Calculated properties

Mn<sub>3</sub>PSe<sub>8</sub> (space group R-3m), 600 K / r²SCAN+rVV10 / frequency below which phonons contribute 50% of κ<sub>L</sub> 51 cm^-1 / frequency below which phonons contribute 90% of κ<sub>L</sub> 111 cm^-1